At the HSE06 hybrid DFT level, orthorhombic Gd$_{2}$ZrO$_{5}$ [Pnma] (temperature: 300) shows a HSE06-BTE ratio of four-phonon to total scattering for heat-conducting modes at T = 300 K of 3.9 % and a phonon mean free path at 50% cumulative lattice thermal conductivity at 300 K (BTE, HSE06) of 53.2 nm.